1. Fe$_3$MnPb$_4$ (R3): DFT-PBEsol cell volume V (hexagonal axes) 450.2 Å³, number of formula units Z 3, volume per atom 18.76 Å³
2. CuCo2GaTe4 (I-42m): DFT (r2SCAN) (remark: not the ground state; doubtful) cell volume V 394.4 Å³, number of atoms in the cell 16
3. FeO$_6$SnTi (P$\bar{4}$2$_1$m): r2SCAN+U+rVV10 cell volume V (Z = 8) 778.3 Å³
4. Pb$_5$Rh$_4$Sn$_3$ (P$\bar{4}$3m): r2SCAN-L cell volume V (Z = 1) 284.0 Å³
5. 2M-S$_2$W: r2SCAN+rVV10 cell volume V (Z = 4) 219.8 Å³, volume per atom 18.32 Å³
6. F$_4$OW (P$\bar{1}$): HSEsol (remark: it relaxed far from the starting structure) cell volume V (Z = 4) 444.2 Å³
7. AlCl2F (Immm): r2SCAN+rVV10 cell volume V 143.7 Å³, number of atoms in the cell 8
8. HgSeTeZn (P3m1): DFT-PBEsol cell volume V 115.8 Å³, number of atoms in the cell 4
9. Cl$_6$Mn$_2$Ni (Pnnm): r2SCAN+U+rVV10 cell volume V (18 atoms) 377.3 Å³, volume per atom 20.96 Å³
10. GeHfO$_4$ (I$\bar{4}$m2): DFT (r2SCAN) cell volume V 146.2 Å³, number of atoms in the cell 12
11. C$_{41}$Si$_{39}$ (C2): r2SCANh cell volume V 1624 Å³, number of formula units Z 2
12. FePd$_2$Pt (P4/mmm): EAM (force field) cell volume V (4 atoms) 55.39 Å³
13. LaCr2Si2C (P4/mmm): MACE-MPA-0 (machine-learned potential) cell volume V (6 atoms) 87.90 Å³
14. KHgCd (Ima2): DFT (r2SCAN) cell volume V 373.7 Å³, number of formula units Z 4
15. HfPtAg (I4mm): DFT (r2SCAN) cell volume V (Z = 2) 106.3 Å³
16. L21 Co$_2$FeSi: revTPSS cell volume V 171.5 Å³, number of atoms in the cell 16
17. Cl$_6$In$_2$KPu (R3): r2SCAN+rVV10 cell volume V (hexagonal axes) 943.5 Å³, number of atoms in the cell 30
18. AuInSn (P2/m): hybrid DFT (HSE06) cell volume V (Z = 2) 139.1 Å³, volume per atom 23.18 Å³
19. L12 AlCu$_3$ (Pm$\bar{3}$m): DFT-PBEsol cell volume V 48.08 Å³, number of atoms in the cell 4, volume per atom 12.02 Å³
20. Al$_2$O$_6$PbZr (I$\bar{4}$2m): rSCAN cell volume V (20 atoms) 206.8 Å³
21. As$_3$In$_4$N (P$\bar{4}$3m): DFT-PBE cell volume V 207.7 Å³, number of formula units Z 1, volume per atom 25.96 Å³
22. MgNiSi (Pnma): DFT (r2SCAN) cell volume V 168.7 Å³, number of atoms in the cell 12
23. K$_4$S$_{10}$U$_2$Y$_3$ (R$\bar{3}$m): DFT (r2SCAN) cell volume V (hexagonal axes) 1526 Å³, number of atoms in the cell 57, volume per atom 26.77 Å³
24. Cl$_3$CuSn (Pm): DFT-PBEsol cell volume V (Z = 1) 132.8 Å³